When intermetallic Mn2Pd4GaSn (#166) is calculated with DFT (r2SCAN), the E_f is -0.56 eV atom⁻¹.

When the hafnium vanadium oxide HfVO4 (#65) is calculated with DFT (r2SCAN), the E_f is -3.12 eV atom⁻¹.

When zinc-blende BAs is calculated with HSE06+D3, the E_f is -0.14 eV atom⁻¹.

When intermetallic V3Fe4Ga (#166) is calculated with DFT (r2SCAN), the E_f is -0.10 eV atom⁻¹.

When ReHf2S3Se3 (#8) is calculated with r²SCAN+D3(BJ), the E_f is -1.15 eV atom⁻¹.

We ran r²SCAN+rVV10 on the potassium terbium thorium selenide K3Tb3ThSe8 (#166) and found that its E_f is -2.03 eV atom⁻¹.

We ran PET-OMAD-S (machine-learned potential) on Cu4Zn2TiGeS8 (Pm) and found that its E_f is -0.63 eV atom⁻¹.

We ran DFT (r2SCAN) on In2HfO5 (P-1) and found that its E_f is -2.51 eV atom⁻¹.

We ran optB86b-vdW on TiCaAs2O8 (#147) and found that its E_f is -2.13 eV atom⁻¹.

We ran r²SCAN+rVV10 on the indium telluride InTe5 (#8) and found that its E_f is -0.08 eV atom⁻¹.

When Sr2MgIn2 (C2/m) is calculated with DFT (r2SCAN), the E_f is -0.46 eV atom⁻¹.

When intermetallic CaGa2Al4 (#65) is calculated with DFT (r2SCAN), the E_f is -0.23 eV atom⁻¹.

We ran DFT-PBEsol on the zirconium tantalum carbide Zr3TaC2 (#12) and found that its E_f is -0.65 eV atom⁻¹.

When the chromium nitride Cr3N (#182) is calculated with DFT (r2SCAN), the E_f is -0.08 eV atom⁻¹.

We ran DFT (r2SCAN) on the random-alloy phase of Ca0.5Y0.5Mo6S8 (#148) and found that its E_f is -1.05 eV atom⁻¹.

We ran r²SCAN+rVV10 on rock-salt NbC (#225) and found that its E_f is -0.67 eV atom⁻¹. In the lab, NbC (Fm-3m) shows a formation enthalpy of -138.1 kJ/mol (cubic, 298 K).